Calculated properties

V2MoP3 (space group R32) | rMS-RPBEl | unit cell volume (hexagonal axes, 18 atoms) 245.6 Å³
V$_{8}$Re (space group No. 139) | PBEsol | cell volume V (Z = 2) 235.3 Å³
Ca3SeO6 (space group R-3) | SevenNet-l3i5 (machine-learned potential) | cell volume (hexagonal axes, Z = 3) 382.5 Å³
HfGe$_{2}$SiO$_{8}$ (space group No. 5) | PBEsol | conventional cell volume (24 atoms) 401.1 Å³ | volume per atom 16.71 Å³